Computed values

Ir$_2$Si in No. 62
functional: r2SCAN
unit cell volume: 161.4 Å³
number of formula units Z: 4

TaRh$_4$ in No. 139
functional: r2SCAN
unit cell volume (Z = 2): 145.0 Å³

CaZnSi in No. 109
functional: r2SCAN
unit cell volume: 253.2 Å³
number of atoms in the cell: 12

Mg$_3$Zn$_2$STe$_4$ in No. 8
functional: PET-MAD-S 1.6 (machine-learned potential)
unit cell volume: 583.5 Å³
number of formula units Z: 2

SrNb$_{31}$N$_{32}$ in No. 221
functional: r2SCAN
unit cell volume (64 atoms): 695.7 Å³
volume per atom: 10.87 Å³

BaMgGaSn2 in I-4m2
functional: PBEsol
unit cell volume (Z = 2): 277.2 Å³

CsAu$_2$P in No. 63
functional: HSE06
unit cell volume (Z = 4): 518.4 Å³

In$_2$Ga$_2$AlAs$_5$ in No. 160
functional: PBEsol
unit cell volume (hexagonal axes, 30 atoms): 745.3 Å³

BaSrTe$_2$ in No. 166
functional: r2SCAN
unit cell volume (hexagonal axes): 489.5 Å³
number of formula units Z: 3

SrNbO2S in P4/mmm
functional: LDA
unit cell volume: 78.08 Å³
number of formula units Z: 1
volume per atom: 15.62 Å³

LuMnPO in No. 129
functional: r2SCAN
unit cell volume (Z = 2): 123.7 Å³

Re$_2$CoSn$_3$ in No. 65
functional: LDA
unit cell volume: 224.0 Å³
number of formula units Z: 2
volume per atom: 18.66 Å³

RhWO$_4$ in No. 65
functional: r2SCAN+U
unit cell volume (12 atoms): 131.4 Å³

Rb$_2$Cr$_2$O$_3$F$_2$ in No. 8
functional: PBE+U
unit cell volume: 706.7 Å³
number of atoms in the cell: 36

PbO in R3m
functional: HSE06+D3
unit cell volume (hexagonal axes, 6 atoms): 108.5 Å³

Sc$_2$Sb$_2$SeTe$_5$ in No. 6
functional: PBE+D3(BJ)
unit cell volume: 290.5 Å³
number of formula units Z: 1

BaCr$_2$O$_5$ in No. 59
functional: CHGNet 0.3.0 (machine-learned potential)
unit cell volume: 244.1 Å³
number of formula units Z: 2

Sr$_3$CaN$_2$H$_2$ in No. 166
functional: PET-OMAD-S (machine-learned potential)
unit cell volume (hexagonal axes): 874.8 Å³
number of formula units Z: 6

Hf4TiSSe9 in P3m1
functional: r2SCAN+D3(BJ)-ATM
unit cell volume: 367.6 Å³
number of atoms in the cell: 15

CaMnAu2 in Fm-3m
functional: r2SCAN
unit cell volume (16 atoms): 320.2 Å³
volume per atom: 20.02 Å³

LuPaIr2 in C2/m
functional: PBEsol
unit cell volume (16 atoms): 322.7 Å³
volume per atom: 20.17 Å³

KNa$_4$I$_5$ in No. 166
functional: PET-MAD-S 1.6 (machine-learned potential)
unit cell volume (hexagonal axes): 1053 Å³
number of atoms in the cell: 30

W2Mo2SeS7 in Cm
functional: PET-OMat-S+D3(BJ) (machine-learned potential)
unit cell volume (24 atoms): 428.2 Å³

chalcopyrite AgTlSe$_2$ in No. 122
functional: r2SCAN
unit cell volume (Z = 4): 468.1 Å³

Y$_3$Pd$_2$ in No. 148
functional: LDA
unit cell volume (hexagonal axes, Z = 9): 1027 Å³

Cd$_2$Hg$_3$Zn$_3$S$_8$ in No. 156
functional: optPBE-vdW
unit cell volume (16 atoms): 390.8 Å³

Hg$_2$ZnSe$_2$Te in No. 119
functional: r2SCAN
unit cell volume: 347.0 Å³
number of atoms in the cell: 12
volume per atom: 28.91 Å³

Lu$_3$ZnC in No. 221
functional: PBEsol
unit cell volume (5 atoms): 102.1 Å³

Ba4Ti11O26 in P1
functional: r2SCAN
unit cell volume (41 atoms): 534.2 Å³

YScIn$_2$N$_4$ in No. 8
functional: r2SCAN
unit cell volume (Z = 2): 206.2 Å³

InGa3Te4 in P3m1
functional: PBE+D3(BJ)
unit cell volume: 248.4 Å³
number of atoms in the cell: 8

MgCdSSe in P3m1
functional: HSE06
unit cell volume (4 atoms): 103.1 Å³